DFT results

LaNi5Sn2 (Immm) / DFT (r2SCAN) / E_hull: 148 meV per atom / cohesive energy per atom: 4.43 eV atom⁻¹ / DOS(EF): 0.86 per eV per atom / Sommerfeld parameter γ from the bare DOS at EF: 16.16 mJ/(mol K²) / theoretical density: 8.38 g/cm³ / formation energy per atom including spin-orbit coupling: -0.214 eV atom⁻¹
RuNiSi (Pnma) / PBEsol+DMFT / Sommerfeld constant: 5.619 mJ/(mol K²)
Ni₂O₅S (C2/m, #12) / r2SCAN+U / S_vib(50 K): 11.2 J/(mol K) / S_vib(100 K): 40.8 J/(mol K) / S_vib(200 K): 99.2 J/(mol K) / S_vib(298 K): 147.2 J/(mol K) / S_vib(600 K): 257.6 J/(mol K) / S_vib(1000 K): 350.4 J/(mol K)
LaCo2Ge2 (I4/mmm) / PBEsol+DMFT / Sommerfeld constant: 12.080 mJ/(mol K²)
SnIn₃Ag (Fmmm, #69) / DFT (r2SCAN) / E_hull: 120 meV per atom / cohesive energy per atom: 2.58 eV atom⁻¹ / DOS(EF): 0.40 per eV per atom / Sommerfeld parameter γ from the bare DOS at EF: 4.75 mJ/(mol K²) / theoretical density: 7.46 g/cm³ / formation energy per atom including spin-orbit coupling: 0.081 eV atom⁻¹
SnGaBaH (P3m1, #156) / DFT (r2SCAN) / heat capacity at constant volume (50 K): 36.8 J/(mol K) / heat capacity at constant volume (100 K): 59.6 J/(mol K) / heat capacity at constant volume (200 K): 72.4 J/(mol K) / heat capacity at constant volume (298 K): 79.2 J/(mol K) / heat capacity at constant volume (600 K): 90.8 J/(mol K) / heat capacity at constant volume (1000 K): 96.0 J/(mol K)
CdNb₂Ti (P4₂/mmc, #131) / PBEsol+DMFT / Sommerfeld constant: 16.872 mJ/(mol K²)
TaNb₂ (C2/m, #12), +1% [100] uniaxial strain / PBEsol+DMFT / Sommerfeld constant: 10.089 mJ/(mol K²)
OsCoGdSi₂ (I4̄m2, #119) / DFT (r2SCAN) / E_hull: 0.0 meV per atom / cohesive energy per atom: 5.99 eV atom⁻¹ / DOS(EF): 0.37 per eV per atom / Sommerfeld parameter γ from the bare DOS at EF: 4.35 mJ/(mol K²) / theoretical density: 9.69 g/cm³ / formation energy per atom including spin-orbit coupling: -0.740 eV atom⁻¹
Ni₂MgCa₂ (C2/c, #15) / DFT (r2SCAN) / E_hull: 37 meV per atom / cohesive energy per atom: 3.12 eV atom⁻¹ / DOS(EF): 0.45 per eV per atom / Sommerfeld parameter γ from the bare DOS at EF: 5.35 mJ/(mol K²) / theoretical density: 3.49 g/cm³
Ca3MoO6 (P21/c) / DFT (r2SCAN) / heat capacity at constant volume (50 K): 28 J/(mol K) / heat capacity at constant volume (100 K): 83 J/(mol K) / heat capacity at constant volume (200 K): 159 J/(mol K) / heat capacity at constant volume (298 K): 197 J/(mol K) / heat capacity at constant volume (600 K): 233 J/(mol K) / heat capacity at constant volume (1000 K): 243 J/(mol K)
NiMgS2 (P-4m2) / PBEsol+DMFT / Sommerfeld constant: 6.260 mJ/(mol K²)
AuAgCu₂ (P4/mmm, #123) / DFT (r2SCAN) / E_hull: 59 meV per atom / cohesive energy per atom: 3.51 eV atom⁻¹ / DOS(EF): 0.27 per eV per atom / Sommerfeld parameter γ from the bare DOS at EF: 2.56 mJ/(mol K²) / theoretical density: 12.41 g/cm³ / formation energy per atom including spin-orbit coupling: 0.003 eV atom⁻¹
Al₁₀MoW (P312, #149) / PBEsol+DMFT / Sommerfeld constant: 4.90 mJ/(mol K²)
ZnCu₂GeSe₄ (I4̄, #82) / DFT (r2SCAN) / S_vib(50 K): 39.2 J/(mol K) / S_vib(100 K): 108.8 J/(mol K) / S_vib(200 K): 219.2 J/(mol K) / S_vib(298 K): 292.8 J/(mol K) / S_vib(600 K): 428.8 J/(mol K) / S_vib(1000 K): 529.6 J/(mol K)
SnAu₄Sr (C2/m, #12) / DFT (r2SCAN) / E_hull: 60 meV per atom / cohesive energy per atom: 3.56 eV atom⁻¹ / DOS(EF): 0.39 per eV per atom / Sommerfeld parameter γ from the bare DOS at EF: 5.58 mJ/(mol K²) / theoretical density: 11.95 g/cm³ / formation energy per atom including spin-orbit coupling: -0.438 eV atom⁻¹